First-principles data

DFT (r2SCAN) run on Co₆Sn₄B in P6₃/mmc finished: mean net atomic charge of Co from Bader analysis = -0.20 e, mean net atomic charge of Sn from Bader analysis = 0.39 e, mean net atomic charge of B from Bader analysis = -0.35 e
r2SCAN+U run on FrCrF₅ in Pnma finished: mean net atomic charge of Fr from Bader analysis = 0.98 e, mean net atomic charge of Cr from Bader analysis = 2.32 e, mean net atomic charge of F from Bader analysis = -0.66 e
DFT (r2SCAN) run on Ca₃AlTi₂Si₃O₁₄F in P1̄ finished: mean net atomic charge of Ca from Bader analysis = 1.64 e, mean net atomic charge of Al from Bader analysis = 2.62 e, mean net atomic charge of Ti from Bader analysis = 2.40 e, mean net atomic charge of Si from Bader analysis = 3.31 e, mean net atomic charge of O from Bader analysis = -1.53 e, mean net atomic charge of F from Bader analysis = -0.91 e
r2SCAN+rVV10 run on Tl₂Ca(SeO₃)₂ in C2/m finished: mean net atomic charge of Tl from Bader analysis = 0.76 e, mean net atomic charge of Ca from Bader analysis = 1.66 e, mean net atomic charge of Se from Bader analysis = 1.98 e, mean net atomic charge of O from Bader analysis = -1.19 e
DFT (r2SCAN) run on Y₃Ga₇Al₂ in Cmmm finished: mean net atomic charge of Y from Bader analysis = 1.57 e, mean net atomic charge of Ga from Bader analysis = -0.97 e, mean net atomic charge of Al from Bader analysis = 1.05 e
DFT (r2SCAN) run on Pd₄Pt₄Al in I4/mmm finished: mean net atomic charge of Pd from Bader analysis = -0.16 e, mean net atomic charge of Pt from Bader analysis = -0.35 e, mean net atomic charge of Al from Bader analysis = 2.06 e
DFT (r2SCAN) run on Zr4RuN2 in Cmcm finished: mean net atomic charge of Zr from Bader analysis = 1.55 e, mean net atomic charge of Ru from Bader analysis = -2.34 e, mean net atomic charge of N from Bader analysis = -1.94 e
DFT (r2SCAN) run on Zn4B2O7 in C2 finished: mean net atomic charge of Zn from Bader analysis = 1.34 e, mean net atomic charge of B from Bader analysis = 2.41 e, mean net atomic charge of O from Bader analysis = -1.45 e
DFT (r2SCAN) run on SrIn₂Al₂ in I4/mmm finished: mean net atomic charge of Sr from Bader analysis = 1.39 e, mean net atomic charge of In from Bader analysis = -0.75 e, mean net atomic charge of Al from Bader analysis = 0.05 e
DFT (r2SCAN) run on ZnThN₂ in R3̄m finished: mean net atomic charge of Zn from Bader analysis = 0.83 e, mean net atomic charge of Th from Bader analysis = 2.53 e, mean net atomic charge of N from Bader analysis = -1.68 e
r2SCAN+rVV10 run on La4CTe2S in P2/m finished: mean net atomic charge of La from Bader analysis = 1.56 e, mean net atomic charge of C from Bader analysis = -2.11 e, mean net atomic charge of Te from Bader analysis = -1.30 e, mean net atomic charge of S from Bader analysis = -1.53 e
DFT (r2SCAN) run on Ca3Ni6Si2 in Im-3m finished: mean net atomic charge of Ca from Bader analysis = 1.26 e, mean net atomic charge of Ni from Bader analysis = -0.52 e, mean net atomic charge of Si from Bader analysis = -0.25 e